Simulation summary

With DFT-PBEsol, we obtain for Nb$_{14}$Sc$_{2}$Ba$_{5}$O$_{23}$F$_{2}$ in No. 139 a cell volume (Z = 2) of 1237 Å³. With r2SCAN+rVV10, we obtain for W$_{3}$ZrSSe$_{7}$ in No. 8 a unit cell volume of 523.3 Å³ and a number of atoms in the cell of 24.